We ran r2SCAN meta-GGA on Ir$_{5}$Pt in P4/mmm, no. 123 and found that its plasma frequency ω$_{p}$ is 8.33 eV, its Fermi velocity v$_{F}$ (rms) is 6.09 ×10⁵ m/s, its resistivity–mean free path product (ρλ) is 4.64 ×10⁻¹⁶ Ω m², its smallest principal plasma frequency is 7.42 eV, its plasma frequency along the direction where it is highest is 8.75 eV and its product of bulk resistivity and mean free path (ρ$_{0λ}$) along the optimal axis is 4.16 ×10⁻¹⁶ Ω m².